Computed values

Li8Sb2Te (Immm, No. 71) was studied in DFT (r2SCAN), where its volume of the conventional unit cell (22 atoms) equals 422.8 Å³ and its volume per atom equals 19.22 Å³.
Within r²SCAN+rVV10, Cs2Sc6GeTe8 (P-31m, No. 162) is found to have a conventional cell volume of 557.9 Å³, a number of atoms in the cell of 17 and a volume per atom of 32.82 Å³.
Within DFT (r2SCAN), WMoIr2Co4 (Amm2, No. 38) is found to have a cell volume V of 202.7 Å³ and a number of formula units Z of 2.
Within r²SCAN+D3(BJ)-ATM, Ac2Lu2TeS5 (Amm2, No. 38) is found to have a unit cell volume of 522.4 Å³ and a number of atoms in the cell of 20.